BaSF in C2/m, mobile holes (h⁺) by HSE06 + spin-orbit coupling -> thermoelectric power at 300 K and a carrier density of 1e+18 cm⁻³ 741 uV/K, thermoelectric power at 300 K and a carrier density of 1e+19 cm⁻³ 543 uV/K, thermoelectric power at 300 K and a carrier density of 1e+20 cm⁻³ 344 uV/K, thermoelectric power at 300 K and a carrier density of 1e+21 cm⁻³ 143 uV/K
Tl2SiS3 in P-1, holes by HSE06 + spin-orbit coupling -> thermoelectric power at 300 K and a carrier density of 1e+18 cm⁻³ 590 uV/K, thermoelectric power at 300 K and a carrier density of 1e+19 cm⁻³ 392 uV/K, thermoelectric power at 300 K and a carrier density of 1e+20 cm⁻³ 201 uV/K, thermoelectric power at 300 K and a carrier density of 1e+21 cm⁻³ 54 uV/K
SrP3 in C2/m, mobile holes (h⁺) by r2SCAN + spin-orbit coupling (remark: The undoped crystal's own electrons and holes change the coefficient by 10 μV/K or more up to 10¹⁹ per cm³ at 300 K, up to 10²⁰ at 600 K and up to 10²⁰ at 900 K, and the second set's often at heavier doping and lower temperature too. Those values hang on the gap, and on giving electrons and holes the same relaxation time. r2SCAN can close a real gap. HSE06 gives these bands a gap of 0.31 eV) -> thermoelectric power at 300 K and a carrier density of 1e+18 cm⁻³ 58 uV/K, thermoelectric power at 300 K and a carrier density of 1e+19 cm⁻³ 146 uV/K, thermoelectric power at 300 K and a carrier density of 1e+20 cm⁻³ 93 uV/K, thermoelectric power at 300 K and a carrier density of 1e+21 cm⁻³ 15 uV/K
hexagonal BiNa3 in P63/mmc, mobile holes (h⁺) by HSE06 + spin-orbit coupling -> thermoelectric power at 300 K and a carrier density of 1e+20 cm⁻³ 81 uV/K, thermoelectric power at 300 K and a carrier density of 1e+21 cm⁻³ 36 uV/K